Simulation summary

* BaCa2La3Ge3Sn3 (C2, No. 5): DFT-HSE06 (remark: doubtful: it includes the strain energy of another functional's geometry) mixing enthalpy with respect to Amm2 CaLaGeSn and Amm2 BaLaGeSn 14.31 meV per atom